First-principles data

r2SCAN+rVV10 with HSE06 band edges gives interstitial Bi in Y3Au3Bi4 in I-43d (remark: further charges may be stable) an emission linewidth at room temperature for hole capture by the +2 charge state of 0.16 eV.

r2SCAN with HSE06 band edges gives interstitial N in Ca3AlN3 in P21/c (remark: further charges may be stable) a photoluminescence linewidth at room temperature for recombination of a conduction-band electron with the defect in charge state 0 of 0.64 eV.